First-principles data

| Formula | Symmetry | Theory | max. long-lived d moment (PM state) [Bohr magnetons] | Largest equal-time local magnetic moment of any d shell [Bohr magnetons] |
|---|---|---|---|---|
| manganese iron silicide (Mn₄Fe₅Si₃) | No. 44 | PBEsol+DMFT | 2.299 | 2.582 |